| Formula | Symmetry | Method | Remark | Result |
|---|---|---|---|---|
| Mn₂₁Ga₂C₆ | C2 | DFT (r2SCAN) | - | density of states at the Fermi level 0.51 per eV per atom |
| DyMg₃Ni₈ | R3m | DFT (r2SCAN) | 4f moments left out; the magnetic order is undecided | total magnetic moment per atom 0.00 μB/atom |
| SrNb₂V₂O₁₁ | Cm | DFT (r2SCAN) | has imaginary modes | optical dielectric constant 4.54; n 2.13; Δn 0.175; below-gap reflectance 0.130; electronic polarizability α_e 30.6 Å³ per formula unit; wavenumber of the highest-lying longitudinal polar phonon 1013 1/cm |
| 6H-perovskite Ba₃HoRu₂O₉ | - | DFT (r2SCAN) | - | mean vibrational wavenumber of the Ba sublattice 91 1/cm; mean vibrational wavenumber of the Ho sublattice 152 1/cm; mean vibrational wavenumber of the Ru sublattice 268 1/cm; mean vibrational wavenumber of the O sublattice 383 1/cm |